First-principles data

compound; symmetry; functional; volume of the unit cell (8 atoms) [Å³]
Ga3InAs4; P-43m; DFT-PBEsol; 192.2